Computed values

AgCu2LiSe4Zr (space group P-42m, no. 111) was studied in HSE (remark: doubtful: the cell and its end members may not have kept one structure), where its ΔE_mix vs. P-43m LiAg3ZrSe4 and P-43m LiCu3ZrSe4 equals -9.056 meV per atom.